First-principles data

When O vacancy in CaBi2Ta2O9 [Cmc21] (site 4a at 0 0.33 0.43) is calculated with r2SCAN with HSE06 band edges (remark: further charges may be stable), the no. of unpaired electrons for defect charge +2 is 0.00, the no. of unpaired electrons for defect charge +1 is 1 and the no. of unpaired electrons for defect charge 0 is 0.00.

We ran r2SCAN+rVV10 on SnSiO3 [R-3] and found that its me* (∥ ab) is 0.64 m_0 and its effective electron mass in the c direction is 4.4 m_0.

We ran r2SCAN meta-GGA on orthorhombic CuCrZrSe4 [Imma] and found that its VBM-referenced center of mass of the occupied Se 4p partial DOS is -3.37 eV.

When tetragonal CsMn2P2 [I4/mmm] is calculated with r2SCAN meta-GGA, the reflectance trough wavelength is 520 nm and the dip reflectivity R_dip is 24 %.

We ran HSE06 hybrid DFT on monoclinic Ge2BiSbTe5 [Cm] and found that its V/N is 32.3 A^3/atom.

We ran r2SCAN+rVV10 with HSE06 band edges on Fe on Mg's site in Y2MgSe4 [Fd-3m] (in the growth that favours it most) and found that its defect formation energy at mid-gap is 0.56 eV.

When hexagonal YbAgBi [P63mc] is calculated with r2SCAN+rVV10, the Re(ε) at 633 nm is 13 and the imaginary part of the dielectric function at 633 nm is 12.

When Cd2HgZnSe2S2 [Pmm2] is calculated with HSE06 hybrid DFT, the formation energy from the elements is -0.67 eV per atom.

When 2H-zinc selenide (-3% strain applied along the [11-20] axis) is calculated with HSE06 hybrid DFT, the mean lateral strain ε_lat is 0.840 %.

We ran r2SCAN meta-GGA on La3Pd3Al8 [C2/m] and found that its C11 is 162 GPa, its C12 is 57.6 GPa, its C13 is 39.3 GPa, its C22 is 167 GPa, its C23 is 65.5 GPa and its C33 is 156 GPa.

When orthorhombic Sr2Pd3Ga5 [Ibam] is calculated with r2SCAN meta-GGA, the Pd 4d PDOS per atom integrated over occupied states is 9.3, the mean energy of the filled palladium 4d states measured from the Fermi level is -3.36 eV, the Ga 4s PDOS per atom integrated over occupied states is 1.3, the mean energy of the filled gallium 4s states measured from the Fermi level is -6.27 eV, the Ga 4p PDOS per atom integrated over occupied states is 2.3 and the mean energy of the filled gallium 4p states measured from the Fermi level is -2.73 eV.

We ran r2SCAN+rVV10 on orthorhombic Ba2TiSe3S [Immm] and found that its Ba 5p PDOS per atom integrated over occupied states is 6.0, its mean energy of the filled barium 5p states measured from the Fermi level is -12.49 eV, its Ti 3d PDOS per atom integrated over occupied states is 2.7, its mean energy of the filled titanium 3d states measured from the Fermi level is -2.95 eV, its Se 4p PDOS per atom integrated over occupied states is 5.1 and its mean energy of the filled selenium 4p states measured from the Fermi level is -1.87 eV.

When Y substituting for Sb in rhombohedral Sb [R-3m] (1.85% Y) is calculated with DFT-LDA, the D(E) averaged from about 0.4 eV below to about 0.4 eV above EF is 0.240 states/eV per atom.

When Fm-3m YN(100) on P-4m2 Si3Ge(110) [diamond structure (100)] is calculated with r2SCAN+rVV10 with HSE06 band edges, the valence band offset of YN with respect to Si3Ge is -1.14 eV and the conduction band offset of YN with respect to Si3Ge is -0.90 eV.

When NH4Fe(HCO2)Cl2 [C2/c] is calculated with r2SCAN+U+rVV10, the average N Bader charge is -1.17 e, the average H Bader charge is 0.42 e, the average Fe Bader charge is 1.43 e, the average C Bader charge is 1.70 e, the average O Bader charge is -1.29 e and the average Cl Bader charge is -0.74 e.

We ran r2SCAN meta-GGA on orthorhombic MgSn2O5 [Cmcm] and found that its total (electronic + ionic) dielectric constant is 9.3.

When rhombohedral YBi2NiO6 [R3] is calculated with r2SCAN+U, the average Y Bader charge is 2.20 e, the average Bi Bader charge is 2.00 e, the average Ni Bader charge is 1.36 e and the average O Bader charge is -1.26 e.

We ran r2SCAN meta-GGA on the orthorhombic palladium silicide (210) surface [Pnma] (terminated by Si over Pd) and found that its E_surf is 1.36 J/m².

When triclinic Bi3TaO7 [P-1] is calculated with r2SCAN+rVV10, the highest AO figure of merit for longitudinal acoustic waves is 27.70 10⁻¹⁵ s³/kg, the highest value of the Brillouin figure n⁷p²/(ρv) is 508 10⁻⁹ m² s/kg, the mean refractive index change per unit pressure is 16.27 10⁻³ per GPa and the largest stress-optical coefficient is 10.22 per TPa.

We ran r2SCAN+U on rhombohedral Co5RhO8 [R-3m] and found that its root mean square atomic displacement (Co, ∥ c, 298 K) is 0.058 angstrom, its 298 K rms displacement ⟨u_⊥c²⟩^(1/2) of cobalt atoms is 0.057 angstrom, its root mean square atomic displacement (Rh, ∥ c, 298 K) is 0.046 angstrom, its 298 K rms displacement ⟨u_⊥c²⟩^(1/2) of rhodium atoms is 0.052 angstrom, its root mean square atomic displacement (O, ∥ c, 298 K) is 0.064 angstrom and its 298 K rms displacement ⟨u_⊥c²⟩^(1/2) of oxygen atoms is 0.064 angstrom.

We ran r2SCAN meta-GGA on tetragonal MgPt6Ge [P4/mmm] and found that its free-carrier plasma energy without interband screening is 4.40 eV, its lowest-energy plasmon is 20.76 eV, its fraction of incident sunlight absorbed by an opaque specimen is 40 %, its visible transmittance T_vis at a film thickness of 10 nm is 12 %, its bandwidth of hyperbolic dispersion is 0.00 eV and its average interband contribution to Im(ε) in the 800–2500 nm range is 25.

When PbTe (halite, Fm-3m) is measured, the electron mass is 0.21 m_e (density-of-states). When PbTe [I4/mmm] is calculated with r2SCAN+rVV10, the conduction-band effective mass is 0.28 m_0.

When electrons in monoclinic AuGeAs [C2] is calculated with HSE06+SOC, the maximum S²σ/τ at 300 K for abs(S) ≥ 100 μV/K is 13 ×10¹⁰ W/(m K² s).

We ran r2SCAN meta-GGA on tetragonal La2ZrPd9 [P4/mmm] and found that its Pd 4d PDOS per atom integrated over occupied states is 9.3 and its mean energy of the filled palladium 4d states measured from the Fermi level is -2.99 eV.

We ran r2SCAN meta-GGA on ScMg2Pt [Cmcm] and found that its V/N is 20.0 A^3/atom.

We ran r2SCAN meta-GGA on orthorhombic SrPtCu2 [Pmmn] and found that its bulk resistivity times mean free path along the axis where the product is largest is 41.6 ×10⁻¹⁶ Ω m².

We ran DFT-LDA on Ga2AlAsSb2 [P3m1] (+2.25% uniaxial strain along [0001]) and found that its V/N is 26.6 A^3/atom.

We ran r2SCAN+rVV10 on orthorhombic InSn4Te5 [Immm] and found that its C11 is 74.2 GPa, its C12 is 11.5 GPa, its C13 is 48.3 GPa, its C22 is 125 GPa, its C23 is 11.0 GPa and its C33 is 75.3 GPa.

When diffusion of the In_Cd-Vac_Cd complex in zinc-blende cadmium telluride (charge state -1) is calculated with HSE06 hybrid DFT, the migration barrier in all three dimensions is 1.39 eV and the maximum saddle-point energy of jumps in which the solute moves is 1.39 eV.

We ran r2SCAN meta-GGA on tetragonal Ti3WCoAl5 [P4mm] and found that its crystallographic density Dx is 5.823 g/cm³, its ⟨dNN⟩ is 2.681 angstrom, its cell length a is 2.786 angstrom, its unit-cell parameter c is 19.16 angstrom and its ⟨d⟩ from the W site to its 12 NNs is 2.810 angstrom.

We ran r2SCAN meta-GGA on tetragonal YScZn2 [P4/mmm] and found that its reflectance trough wavelength is 410 nm and its dip reflectivity R_dip is 45 %.

When CsAgUTe3 [Cmcm] is calculated with r2SCAN+rVV10, the electron effective mass mn* (density of states) is 4.1 m_0, the NC (300 K) is 2.1e+20 cm⁻³, the ΔE to next CB (same spin) is 0.12 eV, the hole effective mass mh* is 4.3 m_0, the hole density-of-states effective mass is 7.0 m_0 and the Nv at 300 K is 4.6e+20 cm⁻³.